compound & symmetry & system & method & remark & result & expt. \\
\hline
CdZnSe2 & I-42d & - & DFT-r2SCAN & - & n$_{o}$ 2.554; index of refraction for c-polarized light 2.534 & - \\
orthorhombic WMoNiRu intermetallic & Pmmm & - & DFT-r2SCAN & - & minimum nickel–ruthenium bond distance d$_{min}$ 2.69 Å; minimum tungsten–molybdenum bond distance d$_{min}$ 2.69 Å & - \\
L12 Pd$_{3}$Y (1 1 0) & - & terminated by 2 Pd, with YPd beneath and, on the other side, YPd-terminated, with 2 Pd beneath & DFT-r2SCAN & - & averaged surface energy E$_{surf}$ 1.68 J m⁻²; half the trace of the mean surface stress tensor (tensile positive) 0.9 N/m & - \\
tetragonal Ti$_{4}$Co$_{2}$Pd$_{3}$Sn$_{4}$ intermetallic & P4$_{2}$/nmc & double counting: fixed, bands: r2scan, kelvin: 600 & r²SCAN+DMFT at 600 K with a fixed double counting & - & smaller of the magnetic-ion shares of the valence and conduction band edge states in DMFT, taken as 0 when no gap exists or a wide band sets it 0.00 % & - \\
Rb3Y2(BO3)3 & Pna21 & - & r²SCAN + SOC & - & SOC-induced valence-band spin splitting 0.00 meV; conduction band spin-splitting energy 0.00 meV & - \\
monoclinic Ca$_{2}$Pt$_{2}$Sn intermetallic & C2/c & - & DFT-r2SCAN & - & DOS at the Fermi level (SOC included) 0.50 per eV per atom & - \\
monoclinic Sc$_{8}$Li$_{3}$Mg intermetallic & Cm & - & DFT-r2SCAN & - & average distance d$_{avg}$ from Mg to the 12 nearest atoms 3.182 Å; average distance d$_{avg}$ from Li to the 12 nearest atoms 3.185 Å & - \\
monoclinic LaAsP$_{4}$ & P2$_{1}$/m & start: HSE06 & G0W0 from HSE06 (with r²SCAN's spin-orbit coupling added) & - & spin-orbit-corrected minimum direct gap from HSE06-based G₀W₀ 1.63 eV; G0W0+SOC offset of the lowest direct gap above the band gap (HSE06 starting point) 0.85 eV & - \\
Sr$_{20}$Ti$_{20}$O$_{60}$ glass & - & Cl$_{\mathrm{i}}$ & DFT-HSE06 & this method missed its lab check; a learned potential made the glass; only 2 of 6 sites gave a value & SD of vertical charge transition level from E$_{VBM}$ across defect sites (q: 0 → +1) 0.36 eV & - \\
tetragonal lanthanum chromium platinum arsenide (La$_{2}$CrPt$_{3}$As$_{4}$) & P$\bar{4}$m2 & - & DFT-r2SCAN & - & minimum platinum–arsenic bond distance d$_{min}$ 2.51 Å; minimum chromium–arsenic bond distance d$_{min}$ 2.59 Å; minimum lanthanum–arsenic bond distance d$_{min}$ 3.31 Å & - \\
monoclinic magnesium gold fluoride (MgAuF$_{6}$) & C2/c & - & DFT-r2SCAN & - & electron effective mass at 12° from the c axis 2.3 mₑ; electron mass parallel to the b-axis 3.8 mₑ; CB effective mass m$_{e}$* at 12° from the a* direction 6.9 mₑ & - \\
orthorhombic YSi(111) on top of tetragonal ZnF$_{2}$(110) & - & - & r²SCAN+rVV10 & - & d$_{min}$ (film–substrate) 2.25 Å; interfacial dipole energy -0.843 eV & - \\
monoclinic Bi$_{2}$O$_{3}$(010) on top of tetragonal SnO$_{2}$(101) & - & - & r²SCAN+rVV10 & - & work of separation W$_{sep}$ 1.08 J m⁻²; d$_{min}$ (film–substrate) 1.97 Å; interfacial dipole energy -1.28 eV & - \\
orthorhombic sodium silver fluoride (Na$_{2}$AgF$_{3}$) & Immm & - & r²SCAN+SOC & - & ΔH$_{f}$ -2.33 eV atom⁻¹ & - \\
trigonal Nb$_{3}$TeI$_{3}$Cl$_{4}$ & P3m1 & - & r²SCAN+rVV10 & - & ΔH$_{f}$ -1.13 eV atom⁻¹ & - \\
hexagonal K$_{3}$Sb & - & - & r²SCAN+rVV10 & - & mass per unit volume 2.36 g/cm3; energy above the lowest-energy combination of other phases -67 meV per atom; cohesive energy 1.94 eV atom⁻¹ & density 2.36 g/cm³ (hexagonal, X-ray density) \\
monoclinic RuBa$_{2}$O$_{2}$Se$_{2}$ & C2/m & - & r²SCAN shifted to the HSE06 gap & - & refractive index in the long-wavelength limit 2.63; high-frequency relative permittivity 6.93; refractive index at a wavelength of 589 nm 3.14; zero-frequency electronic birefringence Δn(0) 0.457; birefringence Δn at 589 nm 0.864; E$_{onset}$ (direct absorption, α = 1/μm) 2.01 eV & - \\
YKGeS₄ & P2₁ & - & r²SCAN+rVV10 & - & √⟨u_a²⟩ of K at 298 K 0.175 Å; square root of the b-axis mean-square displacement of K at 298 K 0.182 Å; K c-axis RMS displacement at 298 K 0.126 Å; √⟨u_a²⟩ of Y at 298 K 0.093 Å; square root of the b-axis mean-square displacement of Y at 298 K 0.104 Å; Y c-axis RMS displacement at 298 K 0.109 Å & - \\
In2GaAs2P & Cm & - & DFT-r2SCAN & - & electron effective mass 0.04 mₑ & - \\
orthorhombic cesium gadolinium cadmium telluride (CsGdCdTe$_{3}$) & Cmcm & - & r²SCAN+rVV10 & - & minimum cadmium–tellurium bond distance d$_{min}$ 2.79 Å; minimum gadolinium–tellurium bond distance d$_{min}$ 3.14 Å; minimum cesium–tellurium bond distance d$_{min}$ 3.81 Å & - \\
Na2AgICl6 & P1 & - & r²SCAN+rVV10 & - & computed min. direct gap (incl. SOC) 1.06 eV & - \\
tetragonal Zr$_{2}$RhGa$_{2}$ intermetallic & P4/mbm & - & DFT-r2SCAN & - & reflectance dip wavelength 660 nm; reflectivity at the dip 48 % & - \\
monoclinic AgZn$_{3}$Ga$_{12}$ intermetallic & C2/m & - & DFT-r2SCAN & - & absorptive part of the interband relative permittivity at 0.5 eV 225; absorptive part of the interband relative permittivity at 0.75 eV 114; absorptive part of the interband relative permittivity at 1 eV 68; absorptive part of the interband relative permittivity at 1.25 eV 45; absorptive part of the interband relative permittivity at 1.5 eV 33; absorptive part of the interband relative permittivity at 2 eV 21 & - \\
monoclinic potassium silver iron bromide (KAgFeBr$_{5}$) & C2/c & - & r²SCAN+U+rVV10 & - & energy above the hull (EAH) 36 meV per atom; mass per unit volume 3.95 g/cm3 & - \\